| compound | symmetry | method | theoretical lowest direct bandgap [eV] | bandgap calculated with spin–orbit coupling (SOC) [eV] | theoretical minimum vertical band gap in the presence of SOC [eV] |
|---|---|---|---|---|---|
| Br2IORb5 | Immm | HSE06 hybrid DFT | 2.06 | 2.06 | 2.06 |